crystal & symmetry & case & method & remark & result \\
\hline
NiRh$_4$ & Immm, #71 & - & r2SCAN+SOC & - & spin magnetisation 0.30 T \\
LiAc$_2$RuO$_6$ & C2/m, #12 & - & r2SCAN shifted to the HSE06 gap & - & refractive index at long wavelengths 2.30; electronic permittivity 5.28; refractive index at 589 nm 2.43; birefringence at long wavelengths 0.033; birefringence at 589 nm 0.056; onset of direct absorption at 1 per μm 2.84 eV \\
Tl$_2$PuI$_2$Br$_4$ & Immm, #71 & - & DFT-HSE06 & - & calculated least direct gap 1.64 eV \\
SbCl2F5 & P-1 & - & r2SCAN+rVV10 & - & electrons per atom (filled shells, F 2p) 5.6; band centre from the valence band top (filled shells, F 2p) -4.88 eV \\
zinc-blende GeSi & F-43m & (110) surface, ending in GeSi over GeSi & DFT-r2SCAN & - & surface energy 1.4 J/m2 \\
Sr$_2$CaMgSe$_4$ & P2/m, #10 & - & r2SCAN+rVV10 shifted to the HSE06 gap & - & onset of direct absorption at 1 per μm 3.52 eV; calculated onset above band gap 0.48 eV; onset of direct absorption at 10 per μm 4.01 eV; direct absorption at 589 nm 0.00 per μm; efficiency of an ideal solar cell 0.5 μm thick by direct absorption 1.4 % \\
Sc$_2$MgAg$_3$ & P$\bar{3}$m1, #164 & - & DFT-r2SCAN & - & field gradient Vzz (Mg) 0.11 ×10²¹ V/m²; field gradient's asymmetry (Mg) 0.00; quadrupole coupling size (Mg) 0.553 MHz; highest NQR line (Mg) 0.166 MHz \\
CrFeGe & Pnma, #62 & - & DFT-r2SCAN & - & density 7.22 g/cm³; energy above competing phases 44 meV/atom; cohesive energy 4.01 eV/atom; states at Fermi level 0.36 per eV per atom \\
Ba2Cu(PO4)2 & C2/m & - & DFT-r2SCAN & without LO-TO splitting & top optical phonon 1112 cm-1 \\
In$_2$Ga$_2$As$_3$Sb & P3m1, #156 & at p = 0.5 GPa & DFT-r2SCAN & - & lattice constant a 4.215 Å; lattice constant c 14.02 Å; density 5.509 g/cm³; mean distance to the nearest neighbour 2.547 Å; shortest distance from In to its first shell of neighbours 2.607 Å; longest distance from In to its first shell of neighbours 2.811 Å \\
Sr3BiSe4 & I4/mmm & - & r2SCAN+rVV10 & - & absorption of a small sphere in water (400 to 700 nm) 8.4 μm²/μm³; absorption of a small sphere in water (700 to 1350 nm) 30 μm²/μm³ \\
amorphous As-S-Se (29 at.% S and 27 at.% Se, balance As) & - & - & r2SCAN+rVV10 & a learned potential made the glass & density 3.773 g/cm³; Young's modulus 14.260 GPa; mean coordination 2.443; mean bond length 2.363 Å; formation energy -0.044 eV/atom \\